We ran hybrid DFT (HSE06) on BaZrTi₂O₇ [C2, monoclinic] and found that its mean distance from the Ba site to its 6 nearest neighbours is 2.704 Å.